DFT results

compound  symmetry  functional  result
C6H7NO3  P21/m, no. 11  r²SCAN+D3(BJ)  unit cell volume (34 atoms) 307.7 Å³
Rb2Ac2Bi2O  I4/mmm, no. 139  r²SCAN+rVV10  conventional cell volume (14 atoms) 529.8 Å³
Mg3CdHg2S6  C2/m, no. 12  AM05  conventional cell volume (Z = 2) 583.5 Å³
RaBa2Mn2O8  R-3m, no. 166  PBEsol  volume of the conventional unit cell (hexagonal axes, Z = 3) 600.2 Å³
CdMn2TiO6  R3, no. 146  PBEsol  unit cell volume (hexagonal axes) 319.6 Å³; number of atoms in the cell 30; volume per atom 10.65 Å³
TiPdNiAl  F-43m, no. 216  AM05  unit cell volume 217.7 Å³; number of formula units Z 4
TiHf2NbS8  Cmm2, no. 35  PBEsol  conventional cell volume (Z = 2) 497.0 Å³; volume per atom 20.71 Å³
Co3PtSi8  Pm-3m, no. 221  PBEsol  cell volume 159.2 Å³; number of formula units Z 1; volume per atom 13.27 Å³